{"compound": "H2O", "space_group": "P42nm", "method": "SevenNet-l3i5+D3(BJ) (machine-learned potential)", "unit cell volume [Å³]": 37.06, "number of formula units Z": 2, "volume per atom [Å³]": 6.176}
{"compound": "tetragonal Mo2Ta3Ti", "space_group": "P4/mmm", "method": "DFT-HSE06", "volume of the conventional unit cell [Å³]": 101.6, "number of atoms in the cell": 6}
{"compound": "hexagonal Ga2Zr", "space_group": "P6/mmm", "method": "r2SCAN+SOC", "unit cell volume (3 atoms) [Å³]": 53.02}
{"compound": "monoclinic C4H8Cl2N8Zn", "space_group": "P21/c", "method": "r2SCAN+D3(BJ)", "cell volume V (92 atoms) [Å³]": 1054}
{"compound": "cubic AlFe2", "space_group": "Fd-3m", "method": "MACE-MPA-0 (machine-learned potential)", "cell volume V [Å³]": 303.6, "number of atoms in the cell": 24}
{"compound": "Sn3S2Se", "space_group": "Cmcm", "method": "r2SCAN+rVV10", "cell volume V [Å³]": 606.8, "number of formula units Z": 4, "volume per atom [Å³]": 25.28}
{"compound": "monoclinic HoLiO2", "space_group": "P21/c", "method": "DFT-HSE06", "conventional cell volume [Å³]": 203.5, "number of formula units Z": 4}
{"compound": "orthorhombic Cl2InK", "space_group": "Cmcm", "method": "r2SCAN+rVV10", "unit cell volume (Z = 4) [Å³]": 469.1}
{"compound": "monoclinic C2N4NbTa4Zr", "space_group": "Cm", "method": "MACE-MPA-0 (machine-learned potential)", "cell volume V (24 atoms) [Å³]": 287.6}
{"compound": "orthorhombic Sc2Se2Te", "space_group": "Immm", "method": "PET-OMAD-S (machine-learned potential)", "unit cell volume [Å³]": 257.4, "number of atoms in the cell": 10}
{"compound": "tetragonal BaLa2Mg3", "space_group": "P4/mmm", "method": "AM05", "cell volume (Z = 1) [Å³]": 196.7, "volume per atom [Å³]": 32.78}
{"compound": "trigonal BaCaCr2O8", "space_group": "P-3m1", "method": "DFT-r2SCAN", "unit cell volume [Å³]": 207.8, "number of formula units Z": 1}